r²SCAN run on Mn2CrSnS6 (R3, No. 146) finished: average volume per atom = 19.2 Å3/atom
r2SCAN + spin-orbit coupling run on Pd2Sc2O7 (Fd-3m), electrons finished: absolute Seebeck coefficient S(T = 600 K) at doping level N = 1e+18 cm⁻³ = -648 uV/K, absolute Seebeck coefficient S(T = 600 K) at doping level N = 1e+19 cm⁻³ = -450 uV/K, absolute Seebeck coefficient S(T = 600 K) at doping level N = 1e+20 cm⁻³ = -256 uV/K, absolute Seebeck coefficient S(T = 600 K) at doping level N = 1e+21 cm⁻³ = -92 uV/K
r2SCAN with HSE06 band edges run on CuGaOS (P21/c, No. 14), F replacing S (FS), growth conditions giving the lowest defect formation energy finished: formation energy at the VBM for charge state +1 = 0.48 eV, formation energy at the VBM for charge state -1 = 2.51 eV
r²SCAN run on CdTcO4Cl (C2/m, No. 12) finished: electron effective mass along [010] = 2.3 m0, electron effective mass at 6° from [101] = 6.4 m0, effective electron mass m*e (∥ [10−1]) = 16 m0
LDA run on CaHgGe (P63/mmc, No. 194) finished: average volume per atom = 22.6 Å3/atom
r²SCAN run on Sc4GeTe3 (Pm-3m) finished: magnetization M = 0.00 μB/atom
r2SCAN+U run on Ba2Mn3(SeO3)6 (P21/c, No. 14) finished: Ba 5p PDOS per atom integrated over occupied states = 5.9, VBM-referenced center of mass of the occupied Ba 5p partial DOS = -11.14 eV, Mn 3d PDOS per atom integrated over occupied states = 5.0, VBM-referenced center of mass of the occupied Mn 3d partial DOS = -3.32 eV, Se 4p PDOS per atom integrated over occupied states = 2.1, VBM-referenced center of mass of the occupied Se 4p partial DOS = -5.63 eV
GGA-PBEsol run on Au2ZnSiS4 (Pmn21, No. 31) finished: mean clamped-ion dielectric constant = 8.498, zero-frequency electronic refractive index (directional average) = 2.915
r²SCAN run on Bi3TiTaO9 (P21, No. 4) finished: conduction-band effective mass = 1.30 m0
r2SCAN+rVV10 run on In4GaS6 (Cc, No. 9) finished: density of states at the Fermi energy = 0.14 per eV per atom
r²SCAN run on La2PdPtZn4 (Amm2, No. 38) finished: C11 = 90.5 GPa, C12 = 92.3 GPa, C13 = 42.6 GPa, C22 = 136 GPa, C23 = 65.5 GPa, C33 = 136 GPa
rVV10 run on W2S (P4/nmm, No. 129), lattice parameters set to Nb2S values finished: density of states within about 0.2 eV of the Fermi energy = 0.857 states/eV per atom
PBEsol+DMFT at 600 K with a fixed double counting, paramagnetic run on NiTi2N3 (C2/m), double counting: fixed, bands: pbesol, kelvin: 600 finished: DMFT bandgap Eg in the PM phase = 0.3 eV, largest long-lived local moment along one axis in paramagnetic DMFT = 0.92 μB, largest instantaneous local magnetic moment along one axis from DMFT = 1.35 μB
GGA-PBEsol run on ZrTiAgIn (P4mm, No. 99), lattice parameters set to ZrTiCuIn values finished: density of states within about 0.2 eV of the Fermi energy = 0.762 states/eV per atom, Drude ħω_p (rms average over x, y and z) = 4.117 eV, free-carrier plasma energy in the ab plane = 4.523 eV, bare c-axis plasma frequency ωp,c = 3.153 eV, product of resistivity and electron mean free path, averaged over directions = 12.94 10⁻¹⁶ Ω m², ρ0λ within the basal plane = 10.11 10⁻¹⁶ Ω m²
r²SCAN run on K3MnO3Se (R3c) finished: rigidity modulus = 13.6 GPa, modulus of elasticity in tension = 35.1 GPa, Poisson's coefficient ν = 0.29, theoretical density = 2.83 g/cm³, inverse volume compressibility = 27.6 GPa, universal anisotropy index A^U = 0.19
r2SCAN + spin-orbit coupling run on Sc5HfCo6 (Cmmm, No. 65) finished: spin part of the magnetisation = 0.12 T
PBEsol+SOC run on CuCrSe2 (copper chromium diselenide) (R3m, No. 160), at p = 15 GPa finished: magnetization M = 0.73 μB/atom
LDA run on Ca2LaNbO6 (R3), +1% biaxial strain in the (0001) plane finished: average volume per atom = 13.9 Å3/atom
r²SCAN run on Ni5Al (C2/m, No. 12) finished: rigidity modulus = 94.1 GPa, modulus of elasticity in tension = 245 GPa, Poisson's coefficient ν = 0.30, theoretical density = 8.19 g/cm³, inverse volume compressibility = 204 GPa, universal anisotropy index A^U = 1.3
r²SCAN run on CeCuS2 (P21/c, No. 14) finished: theoretical bandgap energy = 0.61 eV
r²SCAN run on Ni6ZnGe (P-6m2, No. 187) finished: Ge 4p PDOS per atom integrated over occupied states = 3.2, centroid of the occupied Ge 4p PDOS (EF = 0) = -4.87 eV
r²SCAN run on Zr2GaSb3 (P-4m2, No. 115), under +2.4% shear between [100] and [001] finished: wavenumber of the lowest-lying optical phonon at the Brillouin zone centre (negative if imaginary) = 82.55 cm-1
r2SCAN+U run on CsRb2PuBr6 (P21/c, No. 14) finished: Cs-site Vzz = -4.06 ×10²¹ V/m², Cs quadrupolar asymmetry parameter ηQ = 0.69, Cs NQCC (absolute value) = 0.337 MHz, highest nuclear quadrupole resonance frequency of cesium = 0.068 MHz, Rb-site Vzz = 2.47 ×10²¹ V/m², Rb quadrupolar asymmetry parameter ηQ = 0.49
r2SCAN+U run on LiSrNiF6 (P-31c, No. 163) finished: formation energy = -2.96 eV/atom
r²SCAN run on RbGeF5 (P4/mmm, No. 123) finished: mn* parallel to the (001) plane = 0.75 m0, me*[001] = 0.56 m0
r2SCAN+rVV10 run on Cs2Ba3Cu2Sb2S10 (C2/m, No. 12) finished: Cu NQCC (absolute value) = 13.5 MHz, highest nuclear quadrupole resonance frequency of copper = 7.76 MHz, Sb-site Vzz = -27.6 ×10²¹ V/m², Sb quadrupolar asymmetry parameter ηQ = 0.03, Sb NQCC (absolute value) = 362 MHz, highest nuclear quadrupole resonance frequency of antimony = 109 MHz
r²SCAN run on W4Cr (I4/m, No. 87) finished: density of states at the Fermi energy = 0.46 per eV per atom
r²SCAN run on Sc4Pd3Zn2 (C2/m, No. 12) finished: theoretical bandgap energy = 0.00 eV
r²SCAN run on LaCo4Sn12 (Im-3, No. 204) finished: N(EF) including spin-orbit coupling = 0.50 per eV per atom
r2SCAN + spin-orbit coupling run on Co2Ni2Pt5 (C2/m, No. 12) finished: spin part of the magnetisation = 0.75 T
r2SCAN+rVV10 run on tetragonal BaCu2O2(100)/cubic Si(110) interface, coincidence cell 4 finished: ideal work of separation (W_sep) = 1.49 J/m2, minimum atom–atom distance between film and substrate = 1.68 Å, interface dipole potential = -2.86 eV
r²SCAN run on Pd2AgAu (Imma, No. 74) finished: formation energy = -0.10 eV/atom